First-principles data

GGA-PBEsol predicts that Co3FePdNi3 (P4mm) has a unit cell volume of 88.96 Å³, a number of atoms in the cell of 8 and a volume per atom of 11.12 Å³.
GGA-PBE gives Co2RuSi (Fm-3m) a volume of the conventional unit cell (Z = 4) of 192.3 Å³.
Buckingham (force field) gives brookite TiO2 a cell volume V (Z = 8) of 253.6 Å³.
r²SCAN predicts that CuIn3Sb2S2 (P-4m2) has a conventional cell volume of 221.4 Å³ and a number of formula units Z of 1.
PET-OMAD-S (machine-learned potential) gives SnGeSi4N8 (Pm) a conventional cell volume of 163.0 Å³ and a number of formula units Z of 1.
r2SCAN+rVV10 gives Rb2PbO2 (P-1) a unit-cell volume (20 atoms) of 487.2 Å³.
r²SCAN gives Ca2AgIn (Fm-3m) a volume of the conventional unit cell of 427.5 Å³ and a number of formula units Z of 4.
GGA-PBEsol predicts that In2GaPAs2 (Imm2) has a unit cell volume (12 atoms) of 303.5 Å³.
WC gives Zn3HgS4 (P-43m) a cell volume V of 165.3 Å³ and a number of atoms in the cell of 8.
r2SCAN+D3(BJ) gives InGaTe2 (P-3m1) a unit cell volume of 265.4 Å³ and a number of formula units Z of 2.
r²SCAN gives PbSiO4 (I-4) a conventional cell volume of 214.8 Å³ and a number of atoms in the cell of 12.
r²SCAN gives IrIn2 (I4/mcm) a unit-cell volume of 240.9 Å³ and a number of formula units Z of 4.